When Sr4Fe2O6(CO3) [Fmm2] is calculated with r2SCAN+U, the unit cell volume is 862.1 Å³ and the number of formula units Z is 4.
When GaAl2As3 [Pmn2_1] is calculated with SevenNet-0 (machine-learned potential), the unit cell volume (12 atoms) is 283.1 Å³.
We ran SevenNet-0 (machine-learned potential) on TaAuZn4 [P6/mmm] and found that its unit-cell volume (6 atoms) is 93.19 Å³.
When SnIrF6 [R-3] is calculated with SevenNet-l3i5 (machine-learned potential), the unit cell volume (hexagonal axes) is 410.5 Å³, the number of atoms in the cell is 24 and the volume per atom is 17.10 Å³.